Simulation summary

the Si0.34375Ge0.5625Sn0.09375/SiGe (Ge fraction 0.4375) heterojunction grown on Ge(001) was studied in HSE06+SOC, where its conduction band offset E_c(Si0.5625Ge0.4375) − E_c(Si0.34375Ge0.5625Sn0.09375) equals -0.375 eV, its valence band offset E_v(Si0.34375Ge0.5625Sn0.09375) − E_v(Si0.5625Ge0.4375) equals 0.172 eV, its calculated band gap E_g of Si0.34375Ge0.5625Sn0.09375 equals 0.843 eV and its calculated band gap E_g of Si0.5625Ge0.4375 equals 0.640 eV.